Q: What does r²SCAN give for Th<sub>2</sub>Ni<sub>4</sub>ZnSi<sub>3</sub> in P-4m2?
A: The average imaginary part of the interband relative permittivity (800–2500 nm) is 37.

Q: What does r²SCAN give for TiV2Ru in Immm?
A: The average imaginary part of the interband relative permittivity (800–2500 nm) is 32.

Q: What does r²SCAN give for Sr<sub>2</sub>PtSn<sub>3</sub> in Cm?
A: The average imaginary part of the interband relative permittivity (800–2500 nm) is 30.

Task: estimate the r²SCAN result for La2AuAl in P4/mmm.
Answer: average imaginary part of the interband relative permittivity (800–2500 nm) 34

Q: What does r²SCAN give for TiCoIrPt in Pmmm?
A: The average imaginary part of the interband relative permittivity (800–2500 nm) is 34.

Q: What does r²SCAN give for WFeCo in Imma?
A: The average imaginary part of the interband relative permittivity (800–2500 nm) is 54.

Task: estimate the r²SCAN result for Pt<sub>2</sub>Au<sub>7</sub> in P-62m.
Answer: average imaginary part of the interband relative permittivity (800–2500 nm) 32

Task: estimate the r²SCAN result for TiFeCo2 in P4/mmm.
Answer: average imaginary part of the interband relative permittivity (800–2500 nm) 16

Task: estimate the r²SCAN result for Ta<sub>5</sub>Fe<sub>4</sub>Ru in P4/mmm.
Answer: average imaginary part of the interband relative permittivity (800–2500 nm) 33

Task: estimate the r²SCAN result for Sr<sub>6</sub>In<sub>5</sub>Sn in Cmmm.
Answer: average imaginary part of the interband relative permittivity (800–2500 nm) 27

Task: estimate the r²SCAN result for Ba4Pd2Au in I-42d.
Answer: average imaginary part of the interband relative permittivity (800–2500 nm) 25

Task: estimate the r²SCAN result for Hf3RuZn2 in P4/mmm.
Answer: average imaginary part of the interband relative permittivity (800–2500 nm) 31

Task: estimate the r2SCAN+rVV10 result for Ba<sub>2</sub>YS<sub>3</sub> in C2/m.
Answer: average imaginary part of the interband relative permittivity (800–2500 nm) 1.7

Q: What does r2SCAN+rVV10 give for AgBiAuSe<sub>3</sub> in P2<sub>1</sub>/m?
A: The average imaginary part of the interband relative permittivity (800–2500 nm) is 10.

Task: estimate the r²SCAN result for Sc2RuGe2 in C2/m.
Answer: average imaginary part of the interband relative permittivity (800–2500 nm) 29

Task: estimate the r²SCAN result for MgCuAu2 in P4/mmm.
Answer: average imaginary part of the interband relative permittivity (800–2500 nm) 12

Task: estimate the r²SCAN result for Zr<sub>6</sub>SnN in R-3.
Answer: average imaginary part of the interband relative permittivity (800–2500 nm) 38

Q: What does r2SCAN+rVV10 give for Y<sub>6</sub>InGe<sub>2</sub>Se<sub>3</sub> in C2/m?
A: The average imaginary part of the interband relative permittivity (800–2500 nm) is 20.

Q: What does r²SCAN give for Ba<sub>2</sub>PtSn<sub>3</sub> in Pmm2?
A: The average imaginary part of the interband relative permittivity (800–2500 nm) is 21.

Task: estimate the r²SCAN result for Hf<sub>2</sub>Ru<sub>5</sub>SiB<sub>2</sub> in P4/mbm.
Answer: average imaginary part of the interband relative permittivity (800–2500 nm) 20

Task: estimate the r²SCAN result for Hf4GaAlC2 in P-6m2.
Answer: average imaginary part of the interband relative permittivity (800–2500 nm) 18

Q: What does r²SCAN give for Rh<sub>5</sub>Ge<sub>2</sub>As in Pbam?
A: The average imaginary part of the interband relative permittivity (800–2500 nm) is 42.

Task: estimate the r²SCAN result for Zr5Si3Bi in P63/mcm.
Answer: average imaginary part of the interband relative permittivity (800–2500 nm) 35

Q: What does r²SCAN give for CoRhPt<sub>6</sub> in P4/mmm?
A: The average imaginary part of the interband relative permittivity (800–2500 nm) is 60.

Q: What does r²SCAN give for RuRhP in Pnma?
A: The average imaginary part of the interband relative permittivity (800–2500 nm) is 48.

Q: What does r²SCAN give for FePt<sub>2</sub> in P-62m?
A: The average imaginary part of the interband relative permittivity (800–2500 nm) is 36.

Task: estimate the r²SCAN result for MgRh4Ga3 in R-3m.
Answer: average imaginary part of the interband relative permittivity (800–2500 nm) 19

Q: What does r²SCAN give for Ba<sub>2</sub>Ru<sub>2</sub>P<sub>2</sub>N in C2/m?
A: The average imaginary part of the interband relative permittivity (800–2500 nm) is 23.

Task: estimate the r2SCAN+rVV10 result for Y<sub>3</sub>InSe<sub>2</sub> in Immm.
Answer: average imaginary part of the interband relative permittivity (800–2500 nm) 21

Q: What does r²SCAN give for Ta<sub>2</sub>RuRh in I4/mmm?
A: The average imaginary part of the interband relative permittivity (800–2500 nm) is 14.

Q: What does r²SCAN give for Y<sub>6</sub>SnS<sub>5</sub> in C2/m?
A: The average imaginary part of the interband relative permittivity (800–2500 nm) is 15.

Task: estimate the r²SCAN result for TaRe<sub>3</sub>Be<sub>8</sub> in P3m1.
Answer: average imaginary part of the interband relative permittivity (800–2500 nm) 40